Simulation summary

## ordered MgZr0.5Ti0.5O3 (space group P4/mmm)
AM05 results
unit cell volume: 123.0 Å³
number of atoms in the cell: 10
volume per atom: 12.30 Å³

## TaSi7C8 (space group P3m1)
PBE results
unit cell volume: 175.7 Å³
number of atoms in the cell: 16

## Au2CuAl (space group I-4m2)
r2SCAN results
unit cell volume (Z = 2): 121.2 Å³
volume per atom: 15.15 Å³

## orthorhombic MgSiN2
PET-OMAD-S (machine-learned potential) results
unit cell volume (Z = 4): 170.8 Å³
volume per atom: 10.67 Å³

## CuGaGeTe4 (space group I-4)
r2SCAN+rVV10 results
unit cell volume: 410.2 Å³
number of formula units Z: 2
volume per atom: 29.30 Å³

## K2Li2OI2 (space group I4/mmm)
PBEsol results
unit cell volume: 401.4 Å³
number of atoms in the cell: 14
volume per atom: 28.67 Å³

## ScPdCu2Ni2 (space group Imm2)
r2SCAN results
unit cell volume (Z = 2): 155.6 Å³

## PdSe2 (space group Pnnm)
PBEsol results
unit cell volume: 120.6 Å³
number of atoms in the cell: 6
volume per atom: 20.10 Å³

## CrMo2N3 (space group P-3m1)
LDA results
unit cell volume (Z = 2): 108.8 Å³

## CuMoO4-III
r2SCAN results
unit cell volume (Z = 2): 133.6 Å³

## AgHgF4 (space group I4/mcm)
r2SCAN results
unit cell volume: 337.0 Å³
number of formula units Z: 4

## LiZrRuP (space group F-43m)
SCAN+rVV10 results
unit cell volume (16 atoms): 223.3 Å³

## TaAs2 (space group P6422)
LDA results
unit cell volume (Z = 3): 145.7 Å³

## ZnSe (space group Pmmn)
PBEsol results
unit cell volume (Z = 6): 292.5 Å³

## Cu3Sn2Sb (space group P4/mmm)
r2SCAN results
unit cell volume (Z = 1): 111.8 Å³

## VMo2O6 (space group P42/mnm)
HSE06 results
unit cell volume: 191.7 Å³
number of formula units Z: 2
volume per atom: 10.65 Å³

## Ba2La3Ni3Si4 (space group P-62m)
PBE results
unit cell volume (Z = 1): 299.5 Å³
volume per atom: 24.96 Å³

## CaMnSi2O6 (space group R-3)
r2SCAN results
unit cell volume (hexagonal axes, Z = 3): 379.4 Å³

## BaBeSiO2F4 (space group P21)
r2SCAN results
unit cell volume: 1025 Å³
number of atoms in the cell: 72
volume per atom: 14.23 Å³

## Zn3In2S6 (space group P3m1)
revPBE+D3 results
unit cell volume (11 atoms): 231.3 Å³

## CdSe (space group P42/mnm)
LAK results
unit cell volume: 255.0 Å³
number of atoms in the cell: 8
volume per atom: 31.88 Å³

## MgZrIrAl (space group F-43m)
PBEsol results
unit cell volume (16 atoms): 261.4 Å³

## LiPb (space group Fdd2)
PET-MAD-S 1.6 (machine-learned potential) results
unit cell volume: 756.4 Å³
number of atoms in the cell: 32
volume per atom: 23.64 Å³

## Al4V2O9 (space group P-3c1)
HSE06 results
unit cell volume: 270.6 Å³
number of atoms in the cell: 30